Calculated properties

[r²SCAN+rVV10] NdRbTe₂ (R3̄m): heat capacity C_v at 50 K = 59.6 J/(mol K), heat capacity C_v at 100 K = 86.4 J/(mol K), heat capacity C_v at 200 K = 96.0 J/(mol K), heat capacity C_v at 298 K = 98.0 J/(mol K), heat capacity C_v at 600 K = 99.2 J/(mol K), heat capacity C_v at 1000 K = 99.6 J/(mol K)